compound  space group  method  remark  result
tetragonal ReClF3  P4/nmm  r²SCAN+rVV10  -  magnetic moment per formula unit 0.00 μB
cubic TiCo  Pm-3m  WC  doubtful  magnetic moment 0.64 μB/formula unit
CsCd2MnBr8  P-1  r²SCAN+U+rVV10  -  total magnetic moment per formula unit 0.00 μB
rhombohedral Ni3Pt3Co  R3m  DFT-PBEsol  another spin order may be lower  net moment 4.63 μB/formula unit
rhombohedral GaCu3O6  R3  DFT-r2SCAN  -  total spin moment 2.0 μB/formula unit
monoclinic Pt5Cr  Pm  BEEF-vdW  -  magnetic moment per formula unit 0.00 μB
tetragonal Sn3AgCs  I4mm  r²SCAN+rVV10  -  magnetic moment 0.00 μB per formula unit
orthorhombic Cu2GeTe2S  Imm2  r²SCAN+rVV10  -  total magnetic moment per formula unit 0.00 μB
NbVO5  I-4  DFT-r2SCAN  -  total spin moment per formula unit 0.00 μB
AuCrO2  P63/mmc  LDA+U  not the ground state  net moment per formula unit 3.00 μB
FeB-type LaSi  Pnma  revPBE  -  total spin moment per formula unit 0.00 μB
cubic NbIn3Te4  I-43m  DFT-HSE06  -  net magnetic moment 0.00 μB per formula unit